First-principles data

Crystal, Space group, Method, Energy separation between the two highest valence bands [eV]
ordered Mg0.5Cd0.5Po, "R3m, no. 160", r2SCAN+rVV10, 0.00
potassium lithium magnesium chloride (K2LiMgCl5), "Cmc2_1, no. 36", r2SCAN+rVV10, 0.00
NbO2, P21/c, DFT (r2SCAN), 0.00
KC4O2F2, P2/c, DFT (r2SCAN), 0.00